crystal & symmetry & method & heat capacity per unit mass at constant volume and 298 K [kJ/(kg K)] \\
\hline
CaTa₂O₆ & C2/m & DFT (r2SCAN) & 0.339 \\
Cs2LiGaF6 & P-3m1 & DFT (r2SCAN) & 0.475 \\
KSmHP₃O₁₀ & P1̄ & DFT (r2SCAN) & 0.563 \\
Rb₂Sr₂(CO₃)₃ & I2₁3 & DFT (r2SCAN) & 0.516 \\
AlN & P4₂/mnm & DFT (r2SCAN) & 0.728 \\
Y₃CuSiS₇ & P6₃ & DFT (r2SCAN) & 0.456 \\
LuNbO₄ & P2/c & DFT (r2SCAN) & 0.341 \\
K₂Se₂O₇ & C2/c & DFT (r2SCAN) & 0.602 \\
C₁₆H₁₀CdN₆S₂ & P1̄ & r²SCAN+rVV10 & 0.799 \\
PtF₄ & P2/c & r²SCAN+rVV10 & 0.364 \\
AgSe₂O₅ & C2/c & r²SCAN+rVV10 & 0.447 \\
Ca₄NiO₆ & R3̄c & r²SCAN+U & 0.690 \\
PbCu₃V₂O₈Cl₂ & Ibam & DFT (r2SCAN) & 0.451 \\
CuSb2F12 & P-1 & r²SCAN+rVV10 & 0.564 \\
Ba₄SiP₄ & P4̄3n & r²SCAN+rVV10 & 0.298 \\
BiGa₂Al(BO₃)₄ & C2 & DFT (r2SCAN) & 0.504 \\
Ag₂In₂Te₃Se & C2 & r²SCAN+rVV10 & 0.214 \\
Mo2Si4O7(PO4)4 & P-1 & r²SCAN+U & 0.639 \\
24R-SiC & R3m & DFT (r2SCAN) & 0.660 \\
MnPtPaO₆ & C2/c & DFT (r2SCAN) & 0.299 \\
Pd₂SnO₆ & C2/m & r²SCAN+rVV10 & 0.374 \\
La₃SbO₄Cl₄ & Pmm2 & DFT (r2SCAN) & 0.357 \\
Sr₂GeO₄ & Fddd & DFT (r2SCAN) & 0.447 \\
Sr₂Ag(PO₄)₂ & C2/m & DFT (r2SCAN) & 0.482 \\
thio-LISICON Li₄GeS₄ & - & DFT (r2SCAN) & 0.849 \\
K4Cu2SbAs & Amm2 & r²SCAN+rVV10 & 0.403 \\
PrPO₄ & P2₁/c & DFT (r2SCAN) & 0.426 \\
RbGd₂CuS₄ & Cmcm & DFT (r2SCAN) & 0.316 \\